{"formula": "nickel hexacyanoplatinate", "sg": "Fm3̄m", "case": "at 300 kelvin", "xc": "r2SCAN meta-GGA", "cubic forces at classical thermal displacements percent of harmonic": 13}
{"formula": "CuMnSnS₄", "sg": "Imma", "case": "at 600 kelvin", "xc": "r2SCAN meta-GGA", "cubic forces at classical thermal displacements percent of harmonic": 28, "four phonon percent of heat carrying phonons scattering": 13, "tunnelling percent of conductivity": 12}
{"formula": "emplectite BiCuS₂", "case": "at 300 kelvin", "xc": "r2SCAN+rVV10", "cubic forces at classical thermal displacements percent of harmonic": 22, "four phonon percent of heat carrying phonons scattering": 16, "tunnelling percent of conductivity": 4}
{"formula": "Ag₃NSeO₃", "sg": "R3c", "case": "at 300 kelvin", "xc": "r2SCAN meta-GGA", "cubic forces at classical thermal displacements percent of harmonic": 20, "four phonon percent of heat carrying phonons scattering": 26, "tunnelling percent of conductivity": 28}
{"formula": "Ba2MnNbO6", "sg": "I4/mmm", "case": "at 600 K", "xc": "r2SCAN+U", "cubic forces at classical thermal displacements percent of harmonic": 21, "four phonon percent of heat carrying phonons scattering": 14, "tunnelling percent of conductivity": 16}
{"formula": "Y₂CF₂", "sg": "P3̄m1", "case": "at 600 kelvin", "xc": "r2SCAN meta-GGA", "cubic forces at classical thermal displacements percent of harmonic": 22, "four phonon percent of heat carrying phonons scattering": 13, "tunnelling percent of conductivity": 10}
{"formula": "chalcopyrite-type silver iron sulfide", "case": "at 300 kelvin", "xc": "r2SCAN meta-GGA", "cubic forces at classical thermal displacements percent of harmonic": 25, "four phonon percent of heat carrying phonons scattering": 32, "tunnelling percent of conductivity": 10}
{"formula": "magnesium sulphide", "sg": "R3m", "case": "at 300 kelvin", "xc": "r2SCAN meta-GGA", "cubic forces at classical thermal displacements percent of harmonic": 20, "four phonon percent of heat carrying phonons scattering": 13, "tunnelling percent of conductivity": 2}
{"formula": "HoBi2O4Cl", "sg": "P4/mmm", "case": "at 600 K", "xc": "r2SCAN meta-GGA", "cubic forces at classical thermal displacements percent of harmonic": 21, "four phonon percent of heat carrying phonons scattering": 13, "tunnelling percent of conductivity": 10}
{"formula": "Ga₃AlP₄", "sg": "P4̄3m", "case": "at 600 kelvin", "xc": "r2SCAN meta-GGA", "cubic forces at classical thermal displacements percent of harmonic": 21, "four phonon percent of heat carrying phonons scattering": 16, "tunnelling percent of conductivity": 1}
{"formula": "Mg30MnFeO32", "sg": "Pmmm", "case": "at 300 K", "xc": "r2SCAN+U", "cubic forces at classical thermal displacements percent of harmonic": 12, "four phonon percent of heat carrying phonons scattering": 4}
{"formula": "molybdenum trifluoride", "sg": "R3̄c", "case": "at 300 kelvin", "xc": "r2SCAN+U", "cubic forces at classical thermal displacements percent of harmonic": 20, "four phonon percent of heat carrying phonons scattering": 11, "tunnelling percent of conductivity": 4}
{"formula": "Mg₂NiO₃", "sg": "C2/m", "case": "at 600 kelvin", "xc": "r2SCAN+U", "cubic forces at classical thermal displacements percent of harmonic": 20, "four phonon percent of heat carrying phonons scattering": 12}
{"formula": "PdGeF₆", "sg": "R3̄", "case": "at 300 kelvin", "xc": "r2SCAN meta-GGA", "cubic forces at classical thermal displacements percent of harmonic": 18, "four phonon percent of heat carrying phonons scattering": 15, "tunnelling percent of conductivity": 3}
{"formula": "ZnCo3F8", "sg": "C222", "case": "at 300 K", "xc": "r2SCAN+U", "cubic forces at classical thermal displacements percent of harmonic": 23, "four phonon percent of heat carrying phonons scattering": 11, "tunnelling percent of conductivity": 10}
{"formula": "alpha-Hg₃S₂Cl₂", "case": "at 300 kelvin", "xc": "r2SCAN+rVV10", "cubic forces at classical thermal displacements percent of harmonic": 21, "four phonon percent of heat carrying phonons scattering": 24, "tunnelling percent of conductivity": 15}
{"formula": "orpiment (arsenic(III) sulfide)", "sg": "P2₁/c", "case": "at 300 kelvin", "xc": "r2SCAN+rVV10", "cubic forces at classical thermal displacements percent of harmonic": 16, "four phonon percent of heat carrying phonons scattering": 8, "tunnelling percent of conductivity": 4}
{"formula": "Ba2Lu2O5", "sg": "Ima2", "case": "at 300 K", "xc": "r2SCAN meta-GGA", "cubic forces at classical thermal displacements percent of harmonic": 17, "four phonon percent of heat carrying phonons scattering": 10, "tunnelling percent of conductivity": 14}
{"formula": "CaGa2O4", "sg": "P21/c", "case": "at 300 K", "xc": "r2SCAN meta-GGA", "cubic forces at classical thermal displacements percent of harmonic": 17, "four phonon percent of heat carrying phonons scattering": 19, "tunnelling percent of conductivity": 33}
{"formula": "Mg₂MnNb₂O₈", "sg": "C2/c", "case": "at 300 kelvin", "xc": "r2SCAN+U", "cubic forces at classical thermal displacements percent of harmonic": 15, "four phonon percent of heat carrying phonons scattering": 7, "tunnelling percent of conductivity": 13}
{"formula": "SrNi₂V₂O₈", "sg": "R3̄", "case": "at 300 kelvin", "xc": "r2SCAN+U", "cubic forces at classical thermal displacements percent of harmonic": 16, "four phonon percent of heat carrying phonons scattering": 20}
{"formula": "SrDy₂O₄", "sg": "Pnma", "case": "at 300 kelvin", "xc": "r2SCAN meta-GGA", "cubic forces at classical thermal displacements percent of harmonic": 15, "four phonon percent of heat carrying phonons scattering": 9, "tunnelling percent of conductivity": 9}
{"formula": "CrTiWO₆", "sg": "P4₂nm", "case": "at 600 kelvin", "xc": "r2SCAN+U", "cubic forces at classical thermal displacements percent of harmonic": 20, "four phonon percent of heat carrying phonons scattering": 14, "tunnelling percent of conductivity": 20}
{"formula": "hexagonal perovskite Ba₅Nb₄O₁₅", "case": "at 600 kelvin", "xc": "r2SCAN meta-GGA", "cubic forces at classical thermal displacements percent of harmonic": 21, "four phonon percent of heat carrying phonons scattering": 16, "tunnelling percent of conductivity": 42}
{"formula": "calcium phosphide", "sg": "Ia3̄", "case": "at 600 kelvin", "xc": "r2SCAN+rVV10", "cubic forces at classical thermal displacements percent of harmonic": 26, "four phonon percent of heat carrying phonons scattering": 6, "tunnelling percent of conductivity": 20}
{"formula": "Na₄NiTeO₆", "sg": "P1̄", "case": "at 300 kelvin", "xc": "r2SCAN+U", "cubic forces at classical thermal displacements percent of harmonic": 16, "four phonon percent of heat carrying phonons scattering": 9, "tunnelling percent of conductivity": 15}
{"formula": "NaCr₃O₈", "sg": "C2/m", "case": "at 300 kelvin", "xc": "r2SCAN+U", "cubic forces at classical thermal displacements percent of harmonic": 14, "four phonon percent of heat carrying phonons scattering": 23, "tunnelling percent of conductivity": 14}
{"formula": "Na₄La₃CeS₈", "sg": "R3̄m", "case": "at 600 kelvin", "xc": "r2SCAN+rVV10", "cubic forces at classical thermal displacements percent of harmonic": 26, "four phonon percent of heat carrying phonons scattering": 16}
{"formula": "Sr₇CaPd₂O₁₂", "sg": "R32", "case": "at 600 kelvin", "xc": "r2SCAN meta-GGA", "cubic forces at classical thermal displacements percent of harmonic": 21, "four phonon percent of heat carrying phonons scattering": 9, "tunnelling percent of conductivity": 24}
{"formula": "NaAcPo2", "sg": "R-3m", "case": "at 300 K", "xc": "r2SCAN+rVV10", "cubic forces at classical thermal displacements percent of harmonic": 24, "four phonon percent of heat carrying phonons scattering": 15, "tunnelling percent of conductivity": 3}
{"formula": "AgGaSiSe₄", "sg": "I4̄", "case": "at 600 kelvin", "xc": "r2SCAN+rVV10", "cubic forces at classical thermal displacements percent of harmonic": 26, "four phonon percent of heat carrying phonons scattering": 23, "tunnelling percent of conductivity": 11}
{"formula": "CaAgBi", "sg": "P6₃mc", "case": "at 300 kelvin", "xc": "r2SCAN+rVV10", "cubic forces at classical thermal displacements percent of harmonic": 23, "four phonon percent of heat carrying phonons scattering": 15, "tunnelling percent of conductivity": 4}